Formula & Symmetry & System & Method & Remark & Result \\
\hline
cubic In4LaY & F-43m, cubic & - & DFT-LDA & - & average DOS within approximately ±0.2 eV of the Fermi level 0.566 states/eV per atom \\
cubic BaSrHfZrO6 & F-43m, cubic & - & a fit to the RPA's screening (on r2SCAN's bands) & - & inverse screening radius 1.42 Å⁻¹ \\
Co(0001)/wurtzite-type GaN(11−20) stack & - & - & r2SCAN+rVV10 & this method failed its lab check & ideal work of separation (W_sep) 2.20 J/m²; Wad (capped at 2γ_metal) 2.20 J/m²; wetting angle θ 98 degrees \\
Ni3P-type Ta3Ge & - & temp. 300 K & r2SCAN meta-GGA & metallic, and in good metals electrons carry most of the heat; the lattice part leaves out scattering by electrons, so may be too high & lattice contribution to the thermal conductivity parallel to a 4.5 W m⁻¹ K⁻¹; b-direction phonon thermal conductivity kph 4.5 W m⁻¹ K⁻¹; lattice thermal conductivity along [001] 7.7 W m⁻¹ K⁻¹ \\
amorphous Si82Al18 oxynitride with 22% N & - & - & HSE06 hybrid DFT & a learned potential made the glass & computed energy gap including band tails 5.149 eV \\
tetragonal ordered Cd0.2Zn0.8Se & I-4m2, tetragonal & - & r2SCAN meta-GGA & - & Frohlich constant for electrons 0.389; electron polaron binding energy 11 meV; conduction-band polaron mass 0.13 m_e; hole–LO-phonon Fröhlich coupling αh 0.840; polaron binding energy for holes 24 meV; effective LO phonon energy ħω_LO 29 meV \\
spinel MgTi2O4 & - & - & HSE06 hybrid DFT & - & lowest q = 0 optical phonon frequency ν_opt (minus sign if imaginary) -69.68 cm-1 \\
tetragonal KBaRuF6 & I-4, tetragonal & - & r2SCAN meta-GGA & - & formation energy per atom -2.9 eV/atom \\
orthorhombic CdZnSbAs & P212121, orthorhombic & temperature: 600, bands: hse06, carriers: holes, doping: 19 & phonons at Γ and the response to a field (r2SCAN) & - & static dielectric constant used in AMSET 27.8; effective polar optical phonon energy 14 meV \\
beta-dipotassium ditelluride & - & - & HSE06 hybrid DFT & - & computed bandgap 1.4 eV \\
Sc13Hf3 & Amm2 & - & r2SCAN meta-GGA & - & number of 3d electrons per scandium atom in filled states 1.8; DOS-weighted average of E − EF over occupied Sc 3d states -0.95 eV; number of 5d electrons per hafnium atom in filled states 3.2; DOS-weighted average of E − EF over occupied Hf 5d states -1.09 eV \\
chalcopyrite CuAlTe2(001) deposited on tetragonal CdZnTe2(001) [zincblende (100)] & - & - & r2SCAN+rVV10 with HSE06 band edges & not checked against measurements & valence band lineup (film measured from the substrate) 0.29 eV; conduction band lineup (film measured from the substrate) 0.87 eV \\
Tl2TmNpSe4 & P2/m & - & r2SCAN+rVV10 shifted to the HSE06 gap & - & zero-frequency electronic refractive index 2.76; electronic part of the relative permittivity (εel) 7.61; refractive index at 589 nm 2.89; long-wavelength Δn 0.115; birefringence at 589 nm 0.472; energy at which direct absorption first reaches 1 per micrometre 1.78 eV \\
orthorhombic Ag2AsO4 & Fddd, orthorhombic & - & r2SCAN meta-GGA & - & Ag-4d N(EF) per eV per Ag atom 0.47; As-4s N(EF) per eV per As atom 0.002; As-4p N(EF) per eV per As atom 0.016; O-2p N(EF) per eV per O atom 0.19 \\
orthorhombic MnAl6 & - & Sb dopant on an Al site (site 1 of 3), 1 of 24 replaced & DFT (PBEsol) & - & average DOS within approximately ±0.4 eV of the Fermi level 0.312 states/eV per atom \\
triclinic MgCrV(PO4)2(OH)2 & P-1, triclinic & - & r2SCAN+U & - & mean Mg Bader volume 4.6 Å^3; mean Cr Bader volume 7.7 Å^3; mean V Bader volume 8.1 Å^3; mean H Bader volume 1.8 Å^3; mean P Bader volume 2.7 Å^3; mean O Bader volume 14.6 Å^3 \\
MgSc2Pd4Sn & R-3m & (11-20) surface, 6.8 Å film & HISS & - & electron work function 4.1 eV \\
monoclinic Mn2Fe2Ge2N & C2/m, monoclinic & - & MACE-MPA-0 (machine-learned potential) & - & lowest q = 0 optical phonon frequency ν_opt (minus sign if imaginary) 82.44 cm-1 \\
trigonal HfVMo2N4 & P3m1, trigonal & +1% (0001) biaxial strain & r2SCAN meta-GGA & - & unit-cell parameter a 2.914 Å; lattice parameter c 11.15 Å; theoretical density 9.666 g/cm³; ⟨dNN⟩ 2.161 Å; smallest first-neighbour distance of nitrogen 2.087 Å; distance from nitrogen to the furthest atom in its first coordination sphere 2.254 Å \\
monoclinic Ba2MgGa2P4 & C2/m, monoclinic & Fe dopant on a Mg site & r2SCAN with HSE06 band edges & - & PL FWHM (300 K, electron capture, initial charge +3) 0.31 eV \\
Sc2Mn3Ge & P63/mmc & - & MACE-MPA-0 (machine-learned potential) & - & volume per atom 15 Å3/atom \\
triclinic C6H6N4O3Pb & P-1, triclinic & - & r2SCAN+rVV10 & - & closest O–H contact distance 0.97 Å; closest C–H contact distance 1.08 Å; shortest N–N distance 1.16 Å; closest C–O contact distance 1.26 Å; closest C–N contact distance 1.34 Å; shortest C–C distance 1.39 Å \\
orthorhombic NiMnNp2S5 & Cmc21, orthorhombic & - & r2SCAN meta-GGA & - & magnetization 0.73 T; spin polarization ratio at the Fermi level 100 % \\
hexagonal ZrTiOSe & P-6m2, hexagonal & - & HSE06 hybrid DFT & doubtful: it includes the strain energy of another functional's geometry & formation energy per atom -1.7 eV/atom \\